DFT results

According to r2SCAN meta-GGA, Lu₂SI₂ (R3̄m) has a net magnetic moment of 0.00 μB per atom.
At the HSE06 hybrid DFT level, delafossite copper indium oxide (R3̄m) shows a net magnetic moment of 0.00 μB per atom.
At the GGA-PBEsol level, AuFeY₂ (P4/mmm) (remark: doubtful) shows a net magnetic moment of 0.25 μB per atom.
At the r2SCAN meta-GGA level, Mn₂Ge (P4/nmm) shows a net magnetic moment of 0.00 μB per atom.
According to revTPSS, AgCuTi₄ (P4/mmm) has a net magnetic moment of 0.00 μB per atom.
According to r2SCAN meta-GGA, GaY₁₅Ge₁₆O₅₆ (Cm) has a net magnetic moment of 0.00 μB per atom.
According to r2SCAN meta-GGA, Cr₂MoV (Fm3̄m) has a net magnetic moment of 0.17 μB per atom.
According to r2SCAN meta-GGA, NiHf₃Si₃ (C2/m) has a net magnetic moment of 0.00 μB per atom.
According to GGA-PBEsol, Ni₂Co₂RhNb (Imm2) has a net magnetic moment of 0.53 μB per atom.
At the AM05 level, CoMo₄Ti₅ (P4/mmm) shows a net magnetic moment of 0.03 μB per atom.
According to r2SCAN+rVV10, PaBaK₂Te₄ (P2/m) has a net magnetic moment of 0.00 μB per atom.
According to r2SCAN meta-GGA, V6Cr5Ru (Immm) has a net magnetic moment of 0.21 μB per atom.
At the r2SCAN meta-GGA level, Mn₄YBaP₄ (P4/mmm) shows a net magnetic moment of 0.00 μB per atom.
According to r2SCAN+rVV10, Hg₃GeO₄ (P1) has a net magnetic moment of 0.00 μB per atom.
According to r2SCAN meta-GGA, Ti9Cr4Co (P63/mmc) has a net magnetic moment of 0.17 μB per atom.
At the r2SCAN meta-GGA level, ZnAu₂Ti (P4/mmm) shows a net magnetic moment of 0.27 μB per atom.
At the r2SCAN meta-GGA level, Ba5Ir2O10 (C2221) shows a net magnetic moment of 0.00 μB per atom.
According to r2SCAN meta-GGA, Ga₂Fe₂Sc₂C (C2/m) has a net magnetic moment of 0.00 μB per atom.
At the r2SCAN meta-GGA level, RuZnLaBaO₆ (P1) shows a net magnetic moment of 0.00 μB per atom.
According to HSE06 hybrid DFT, CuBO₂ (I4̄2d) has a net magnetic moment of 0.00 μB per atom.
At the r2SCAN+rVV10 level, SnLa₂O₅ (P2₁/c) shows a net magnetic moment of 0.00 μB per atom.
At the r2SCAN+rVV10 level, EuAgCs₂Cl₆ (Fm3̄m) shows a net magnetic moment of 0.60 μB per atom.
At the r2SCAN meta-GGA level, Sn₂GaFe₃ (P6/mmm) shows a net magnetic moment of 0.00 μB per atom.
At the r2SCAN+U+rVV10 level, V₂TlNaCl₈ (R3̄) shows a net magnetic moment of 0.33 μB per atom.